{"compound": "tetragonal LuNa₂GaS₄", "space_group": "I4̄, no. 82", "method": "r²SCAN", "cell volume (16 atoms) [Å³]": 413.0, "volume per atom [Å³]": 25.81}
{"compound": "CrB-type YSi", "space_group": "Cmcm", "method": "r²SCAN", "unit-cell volume (8 atoms) [Å³]": 173.8}
{"compound": "tetragonal AgAuF₄", "space_group": "I4/mcm, no. 140", "method": "GGA-PBEsol", "unit cell volume (24 atoms) [Å³]": 347.8, "volume per atom [Å³]": 14.49}
{"compound": "cubic LiFeAlSi", "space_group": "F4̄3m, no. 216", "method": "r²SCAN", "conventional cell volume [Å³]": 190.7, "number of formula units Z": 4, "volume per atom [Å³]": 11.92}